Compound  Symmetry  Theory  E_C − E_F at the n-type dopability limit [eV]
KSnPS₄  P2₁/c, monoclinic  r2SCAN with HSE06 band edges  1.27